Calculated properties

| crystal | symmetry | theory | remark | Mg$_4$Ag$_6$InHg–Mg$_4$Au$_6$InHg mixing energy (P2/m endmembers as reference) [meV/atom] |
|---|---|---|---|---|
| Mg$_4$Ag$_2$Au$_4$InHg | P2/m, #10 | rev-vdW-DF2 | doubtful: it includes the strain energy of another functional's geometry | -37.62 |